DFT results

| compound | symmetry | theory | formation energy [eV per atom] |
|---|---|---|---|
| CsK₃Mg₄F₁₂ | Cmcm | r²SCAN | -3.54 |